According to DFT (r2SCAN), hexagonal TiNi₃ (P6₃/mmc) has a formation energy per atom of -0.5 eV atom⁻¹. Measurements on TiNi3 (hexagonal, P63/mmc) find a formation enthalpy of -139.3 kJ/mol (298 K).
According to DFT (r2SCAN), 99Ru Mössbauer spectroscopy of orthorhombic Cr₂RuRh (Pmmn) has a Ru Mössbauer isomer shift with respect to ruthenium metal of 0.02 mm/s, a Ru quadrupole coupling constant of -0.17 mm/s, a Vzz(Ru) of -2.20 ×10²¹ V/m² and a ruthenium electric field gradient (EFG) asymmetry parameter of 0.76.
According to r2SCAN shifted to the HSE06 gap, orthorhombic PmTbS₃ (Pnma) (remark: 4f levels left out) has a theoretical absorption onset relative to the band gap of 0.53 eV, an E_onset (direct absorption, α = 10/μm) of 3.02 eV, a direct absorption coefficient at 589 nm of 1.0 per μm and an ideal solar conversion efficiency of a 0.5 micron thick PV cell without phonon-assisted absorption of 13.2 %.
According to r2SCAN shifted to the HSE06 gap, tetragonal SrY₂PtO₅ (P4/mbm) has a n∞ of 2.14, an optical dielectric constant of 4.60, a real part of the complex refractive index at 589 nm of 2.20, a double refraction at long wavelengths of 0.051, a double refraction for 589 nm light of 0.059 and a νd of 29.